First-principles data

PBEsol, with HSE06's band energies predicts that α-MgH<sub>2</sub> (P4<sub>2</sub>/mnm, No. 136) (carriers: holes) has a μ<sub>h</sub> (best axis, full matrix elements) of 16 cm² V⁻¹ s⁻¹, an ab-plane hole mobility μ<sub>h</sub> for tetragonal, trigonal or hexagonal symmetry of 16 cm² V⁻¹ s⁻¹, a hole mobility μ<sub>h</sub> along the tetragonal, trigonal or hexagonal c axis of 2 cm² V⁻¹ s⁻¹, a p-type weighted mobility μ<sub>p</sub>(m<sub>d</sub>*/m<sub>0</sub>)^(3/2) of 310 cm² V⁻¹ s⁻¹, a hole transport relaxation time τ<sub>h</sub> of 9 fs and a relative contribution of acoustic modes to the resistivity of holes, to the nearest 5% of 35 %.